Crystal; Symmetry; Case; Method; Remark; Result
tetragonal La₂Au₄GaGe₃; P-4m2, #115; -; DFT-r2SCAN; -; "La 5d orbital occupancy per atom 2.1; occupied La 5d band center relative to the Fermi level -2.69 eV; La 4f orbital occupancy per atom 0.2; occupied La 4f band center relative to the Fermi level -1.91 eV; Au 5d orbital occupancy per atom 9.5; occupied Au 5d band center relative to the Fermi level -5.36 eV"
rhombohedral CdAlSbTe; R3m, #160; -; HSEsol; -; formation energy per atom -0.38 eV per atom
Ba2Sr2As2O; I4/mmm; holes; HSE06+SOC; -; "thermopower at 300 K for a doping level of 1e+18 cm⁻³ 380 μV K⁻¹; thermopower at 300 K for a doping level of 1e+19 cm⁻³ 194 μV K⁻¹; thermopower at 300 K for a doping level of 1e+20 cm⁻³ 68 μV K⁻¹"
1T-TiSe2; P-3m1; holes; HSE06+SOC; -; "(PF/τ)_max (300 K) 2.4 ×10¹⁰ W/(m K² s); (PF/τ)_max (600 K) 8.3 ×10¹⁰ W/(m K² s); (PF/τ)_max (900 K) 17 ×10¹⁰ W/(m K² s)"
rhombohedral Li₂Ga₇; R3m, #160; temperature: 300; DFT-HSE06; k-mesh untested; "HSE06 BTE lattice thermal conductivity κ_L in the best-conducting direction at 300 K 1.42 W m-1 K-1; Tr(κ_L)/3 of the isotope-pure crystal at 300 K from the phonon Boltzmann equation with HSE06 1.41 W m-1 K-1; 300 K lattice thermal conductivity (LTC) along a from the Peierls–Boltzmann equation using HSE06 1.40 W m-1 K-1; lattice contribution to the thermal conductivity along b at 300 K (Boltzmann transport, HSE06 hybrid functional) 1.40 W m-1 K-1; lattice thermal conductivity along the c axis at 300 K (BTE, HSE06) 1.42 W m-1 K-1"
NaAg3HfS4; P-43m; (100) surface; DFT-r2SCAN; -; γ_surf 0.44 J/m^2
SiP2O7; Pa-3; -; B3LYP; -; calculated energy band gap 8.08 eV
La3MgBi5; P63/mcm; -; DFT-r2SCAN; -; "spectral width of the hyperbolic region 0.00 eV; CIELAB chroma C*_ab 0.0; lightness in CIE L*a*b* colour space 76.2; a* (redness/greenness) 0.00; CIE 1976 colour parameter b* 0.0; smallest principal value of ħω_p 2.41 eV"
Bi3SbSe6; P21/m; -; r2SCAN+rVV10; -; "nearest-neighbour Sb–Se distance 2.63 angstrom; nearest-neighbour Bi–Se distance 2.74 angstrom"
tetragonal K₂NpO₄; I4/mmm, #139; -; r2SCAN+rVV10; -; "rigidity modulus 31 GPa; Young modulus 81 GPa"
AuCu4; I4/mmm; -; PET-MAD-S 1.6 (machine-learned potential); -; "G_VRH 43.10 GPa; modulus of elasticity (Hill average) 116.9 GPa; elastic modulus C11 198.4 GPa; elastic modulus C12 99.35 GPa; elastic modulus C13 125.9 GPa; elastic modulus C33 136.4 GPa"
FePt on Si(110); -; -; r2SCAN with HSE06 band edges; this method failed its lab check; "n-type barrier height 0.65 eV; p-type barrier height 0.47 eV"
orthorhombic AuRhSnS₃; Cmcm, #63; -; DFT-r2SCAN; -; "C_abs/V of a small sphere in water (400–700 nm) 13 μm²/μm³; C_abs/V of a small sphere in water (700–1350 nm) 4.2 μm²/μm³"
MgGaCrS4; Imma; -; DFT-r2SCAN; -; energy separation to the next valence band of the same spin 0.00 eV
tetragonal Zr₂Ni₂InBi; I-42d, #122; -; DFT-r2SCAN; -; "max. thickness-shear k² 0.4 %; max. e31,f (clamped film) 0.29 C m⁻²; (e_31,f²/ε)_max 0.34 GPa"
rhombohedral BiZnIn₂O₆; R3, #146; -; DFT-HSE06; -; "largest sphere-integrated O moment magnitude 0.17 μ_B; largest sphere-integrated Bi moment magnitude 0.11 μ_B"